Calculations on CoMg2Br6 (P-31m, #162) with HSE06 hybrid DFT yield a computed smallest valence-to-conduction band separation at the same k-point of 3.89 eV. With HSE06 hybrid DFT, we obtain for thallium(I) hexafluorophosphate (R-3m, #166) a computed smallest valence-to-conduction band separation at the same k-point of 7.52 eV, a computed E_gap with SO coupling of 6.83 eV and a computed lowest direct energy gap with spin–orbit effects of 7.14 eV. With HSE06 hybrid DFT, we obtain for C8H7NS (P21) a computed smallest valence-to-conduction band separation at the same k-point of 4.59 eV and a computed E_gap with SO coupling of 4.49 eV. With HSE06 hybrid DFT, we obtain for Li3GaAs2 (Ibam) a computed smallest valence-to-conduction band separation at the same k-point of 0.98 eV and a computed E_gap with SO coupling of 0.52 eV. With r2SCAN+U, we obtain for VCa2O3 (Immm, #71) a computed smallest valence-to-conduction band separation at the same k-point of 2.88 eV. Calculations on BaZn3(BO3)2F2 (P-3) with HSE06 hybrid DFT yield a computed smallest valence-to-conduction band separation at the same k-point of 6.00 eV and a computed E_gap with SO coupling of 5.68 eV. With HSE06 hybrid DFT, we obtain for AuK3S2 (R-3c, #167) a computed smallest valence-to-conduction band separation at the same k-point of 3.65 eV, a computed E_gap with SO coupling of 3.51 eV and a computed lowest direct energy gap with spin–orbit effects of 3.56 eV. With HSE06 hybrid DFT, we obtain for Be2CaP2 (P-3m1, #164) a computed smallest valence-to-conduction band separation at the same k-point of 2.18 eV.